DFT results

Within DFT (r2SCAN), a F substitutional on O paired with a La substitutional on Zr in monoclinic ZrO2 is found to have an association energy ((F_O–La_Zr)^{1+} formed from F_O^{1+} + La_Zr^{0}, energy cost of separating the pair) of 0.26 eV and an association energy ((F_O–La_Zr)^{0} formed from F_O^{1+} + La_Zr^{1-}, energy cost of separating the pair) of 0.44 eV.